Simulation summary

H as an interstitial at the interface of SiO2 on Si(001), rough model, 1.69×10¹⁴ per cm² by HSE06 hybrid DFT (remark: another sort of site lies lower; energies inside the oxide are probably several eV too high; an idealized interface; this method failed its lab check) -> energy relative to the main interface site (as an interstitial, in the interior of Si) 0.71 eV, energy relative to the main interface site (as an interstitial, in the interface) 0.00 eV, energy relative to the main interface site (in place of O, in the interface) -0.19 eV, energy relative to the main interface site (as an interstitial, in the interior of SiO2) 1.18 eV
In₀.₂₅Ga₀.₇₅As on GaAs(001) with H incorporated interstitially at the interface, 2D concentration of 1.56×10¹⁴ atoms per cm² by r2SCAN meta-GGA -> energy relative to the main interface site (as an interstitial, in the interior of GaAs) 0.12 eV, energy relative to the main interface site (as an interstitial, in the interface) 0.00 eV, energy relative to the main interface site (as an interstitial, in the interior of In0.25Ga0.75As) -0.06 eV